Simulation summary

[r²SCAN+rVV10] Sc₄Bi₃Te (Cmmm): calculated energy gap = 0.00 eV
[vdW-DF2] Pt5NiSnSi2 (I-4m2), on the lattice of Pt5NiGeSi2: calculated energy gap = 0.00 eV
[DD-r²SCANH with spin-orbit coupling] Rb₂CuAs (Cmcm): calculated energy gap = 2.30 eV
[DFT-HSE06] RbHg₂InTe₄ (I222): calculated energy gap = 1.94 eV
[DFT-HSE06] NiPd₂ (I4/mmm): calculated energy gap = 0.00 eV
[r²SCAN+SOC] ordered K₀.₄Na₀.₆H (C2/m): calculated energy gap = 3.74 eV
[DFT-HSE06] karrooite (magnesium dititanate) (Cmcm): calculated energy gap = 4.54 eV; vs lab value: band gap = 3.4 eV (pseudobrookite)
[HISS] CaMg₆Pr (P-6m2): calculated energy gap = 0.00 eV